Simulation summary

CdZnGe2P4 in I-4, temperature: 600 K / r2SCAN meta-GGA / frequency at which the normalised accumulated lattice thermal conductivity reaches 50% 44 cm⁻¹ / frequency at which the normalised accumulated lattice thermal conductivity reaches 90% 113 cm⁻¹
MnHfSb2O8 in Cmmm, at 600 K / r²SCAN+U / frequency at which the normalised accumulated lattice thermal conductivity reaches 50% 78 cm⁻¹ / frequency at which the normalised accumulated lattice thermal conductivity reaches 90% 237 cm⁻¹
LaMg2ZnP3 in P63/mmc, at 300 K / r2SCAN meta-GGA / frequency at which the normalised accumulated lattice thermal conductivity reaches 50% 61 cm⁻¹ / frequency at which the normalised accumulated lattice thermal conductivity reaches 90% 166 cm⁻¹
MgCdZn2Se4 in I-42m, temperature: 300 K / r²SCAN+rVV10 / frequency at which the normalised accumulated lattice thermal conductivity reaches 50% 33 cm⁻¹ / frequency at which the normalised accumulated lattice thermal conductivity reaches 90% 92 cm⁻¹
α-lithium orthoborate, temperature: 300 K / r2SCAN meta-GGA / frequency at which the normalised accumulated lattice thermal conductivity reaches 50% 86 cm⁻¹ / frequency at which the normalised accumulated lattice thermal conductivity reaches 90% 219 cm⁻¹
C40 CrSi2 in P6222, at 300 K / r2SCAN meta-GGA / frequency at which the normalised accumulated lattice thermal conductivity reaches 50% 168 cm⁻¹ / frequency at which the normalised accumulated lattice thermal conductivity reaches 90% 331 cm⁻¹
Rb4MgF6 in R-3c, temperature: 300 K / r2SCAN meta-GGA / frequency at which the normalised accumulated lattice thermal conductivity reaches 50% 33 cm⁻¹ / frequency at which the normalised accumulated lattice thermal conductivity reaches 90% 161 cm⁻¹
AgScTe2O8 in Cmmm, at 300 K / r2SCAN meta-GGA / frequency at which the normalised accumulated lattice thermal conductivity reaches 50% 73 cm⁻¹ / frequency at which the normalised accumulated lattice thermal conductivity reaches 90% 219 cm⁻¹
Sr4Zr4O11 in Pm, at 300 K / r2SCAN meta-GGA / frequency at which the normalised accumulated lattice thermal conductivity reaches 50% 65 cm⁻¹ / frequency at which the normalised accumulated lattice thermal conductivity reaches 90% 343 cm⁻¹
SrMn(SeO4)2 in R-3, temperature: 300 K / r²SCAN+U / frequency at which the normalised accumulated lattice thermal conductivity reaches 50% 52 cm⁻¹ / frequency at which the normalised accumulated lattice thermal conductivity reaches 90% 229 cm⁻¹
La3ZnAlS7 in P63, at 600 K / r2SCAN meta-GGA / frequency at which the normalised accumulated lattice thermal conductivity reaches 50% 37 cm⁻¹ / frequency at which the normalised accumulated lattice thermal conductivity reaches 90% 101 cm⁻¹
ZnTe in P6422, at 300 K / r²SCAN+rVV10 / frequency at which the normalised accumulated lattice thermal conductivity reaches 50% 40 cm⁻¹ / frequency at which the normalised accumulated lattice thermal conductivity reaches 90% 93 cm⁻¹
Zn2GaTaN4 in Pmn2_1, temperature: 600 K / r2SCAN meta-GGA / frequency at which the normalised accumulated lattice thermal conductivity reaches 50% 64 cm⁻¹ / frequency at which the normalised accumulated lattice thermal conductivity reaches 90% 146 cm⁻¹
Ga2SeS in P-3m1, temperature: 600 K / r²SCAN+rVV10 / frequency at which the normalised accumulated lattice thermal conductivity reaches 50% 59 cm⁻¹ / frequency at which the normalised accumulated lattice thermal conductivity reaches 90% 118 cm⁻¹
MgMnTeO6 in P-31c, at 300 K / r²SCAN+U / frequency at which the normalised accumulated lattice thermal conductivity reaches 50% 94 cm⁻¹ / frequency at which the normalised accumulated lattice thermal conductivity reaches 90% 187 cm⁻¹
Ca2VO3 in P-3m1, temperature: 600 K / r²SCAN+U / frequency at which the normalised accumulated lattice thermal conductivity reaches 50% 137 cm⁻¹ / frequency at which the normalised accumulated lattice thermal conductivity reaches 90% 272 cm⁻¹
Ni2GeSi in P21/m, at 300 K / r2SCAN meta-GGA / frequency at which the normalised accumulated lattice thermal conductivity reaches 50% 75 cm⁻¹ / frequency at which the normalised accumulated lattice thermal conductivity reaches 90% 172 cm⁻¹
RbLaW2O8 (rubidium lanthanum tungstate) in C2/m, temperature: 300 K / r2SCAN meta-GGA / frequency at which the normalised accumulated lattice thermal conductivity reaches 50% 45 cm⁻¹ / frequency at which the normalised accumulated lattice thermal conductivity reaches 90% 150 cm⁻¹
Ti3O3N2 in Cmcm, temperature: 600 K / r2SCAN meta-GGA / frequency at which the normalised accumulated lattice thermal conductivity reaches 50% 84 cm⁻¹ / frequency at which the normalised accumulated lattice thermal conductivity reaches 90% 319 cm⁻¹
SrCaCoF7 in Pnma, temperature: 300 K / r²SCAN+U / frequency at which the normalised accumulated lattice thermal conductivity reaches 50% 68 cm⁻¹ / frequency at which the normalised accumulated lattice thermal conductivity reaches 90% 316 cm⁻¹
LiAlB14 in Imma, temperature: 600 K / r2SCAN meta-GGA / frequency at which the normalised accumulated lattice thermal conductivity reaches 90% 663 cm⁻¹
9R-BaMnO3 in R-3m, at 300 K / r²SCAN+U / frequency at which the normalised accumulated lattice thermal conductivity reaches 50% 61 cm⁻¹ / frequency at which the normalised accumulated lattice thermal conductivity reaches 90% 310 cm⁻¹
Fe5O8 in C2/m, temperature: 300 K / r²SCAN+U / frequency at which the normalised accumulated lattice thermal conductivity reaches 50% 74 cm⁻¹ / frequency at which the normalised accumulated lattice thermal conductivity reaches 90% 221 cm⁻¹
BiCoO(PO4) in P2_1/c, temperature: 300 K / r²SCAN+U / frequency at which the normalised accumulated lattice thermal conductivity reaches 50% 43 cm⁻¹ / frequency at which the normalised accumulated lattice thermal conductivity reaches 90% 172 cm⁻¹